First-principles data

hybrid DFT (HSE06) gives La2Be2O5 in C2/c, no. 15 a conventional cell volume of 408.6 Å³ and a number of atoms in the cell of 36.

DFT (r2SCAN) predicts that TaNb2Au6Ga3 in Cmmm, no. 65 has a conventional cell volume (24 atoms) of 410.2 Å³.

DFT (r2SCAN) gives FePtO3 in R-3, no. 148 (remark: not the ground state) a conventional cell volume (hexagonal axes, 30 atoms) of 327.7 Å³.

DFT (r2SCAN) predicts that TiSi2C3 in P3m1, no. 156 has a conventional cell volume of 67.46 Å³ and a number of atoms in the cell of 6.

PET-OMat-S (machine-learned potential) gives AgCrRh2 in P4/mmm a conventional cell volume of 57.49 Å³, a number of formula units Z of 1 and a volume per atom of 14.37 Å³.

r2SCAN+rVV10 predicts that CuGeAsTe in C2/m, no. 12 has a conventional cell volume of 3463 Å³, a number of atoms in the cell of 144 and a volume per atom of 24.05 Å³.

HISS+SOC gives NaLiSn2F6 in R3, no. 146 (remark: doubtful) a conventional cell volume (hexagonal axes) of 483.9 Å³ and a number of atoms in the cell of 30.

DFT (r2SCAN) predicts that In2AsSb in Pmm2 has a conventional cell volume of 381.2 Å³ and a number of formula units Z of 3.

DFT-PBE predicts that tetragonal zircon BiVO4 has a conventional cell volume of 354.7 Å³, a number of atoms in the cell of 24 and a volume per atom of 14.78 Å³.

DFT-PBEsol gives Ra2AcSbO6 in I4/m a conventional cell volume (20 atoms) of 340.4 Å³ and a volume per atom of 17.02 Å³.

PET-OMAD-S+D3(BJ) (machine-learned potential) predicts that C10H9BrClNO2 in P21, no. 4 has a conventional cell volume of 482.8 Å³ and a number of atoms in the cell of 48.

DFT (r2SCAN) gives PbSi4CGe4 in Imm2, no. 44 a conventional cell volume of 411.8 Å³, a number of formula units Z of 2 and a volume per atom of 20.59 Å³.

PET-OMat-S (machine-learned potential) predicts that AgCu2Co2 in R3m, no. 160 has a conventional cell volume (hexagonal axes, Z = 3) of 191.2 Å³ and a volume per atom of 12.75 Å³.

DFT-PBEsol gives RbPbSbCl6 in P312, no. 149 a conventional cell volume (9 atoms) of 315.6 Å³.

EAM (force field) predicts that L11 PtCo has a conventional cell volume (hexagonal axes, 6 atoms) of 77.46 Å³ and a volume per atom of 12.91 Å³.

HSE06+D3 gives In2GaAsSe3 in P3m1, no. 156 a conventional cell volume (7 atoms) of 175.4 Å³ and a volume per atom of 25.06 Å³.